PET-MAD-S 1.6 (machine-learned potential) gives Y$_{6}$C$_{3}$Se$_{2}$S in C2/m, No. 12 (+1.5% biaxial strain in the (001) plane) a minimum optical phonon frequency ω$_{min}$ at the Γ point (imaginary modes negative) of 117.6 cm-1.

PET-MAD-S 1.6 (machine-learned potential) gives SrNaAs in F$\bar{4}$3m, No. 216 a minimum optical phonon frequency ω$_{min}$ at the Γ point (imaginary modes negative) of 151.8 cm-1, an average lattice thermal conductivity at 300 K of 3.417 W/(m·K) and a Tr(κ$_{L}$)/3 at 300 K with zero isotopic mass variance of 3.420 W/(m·K).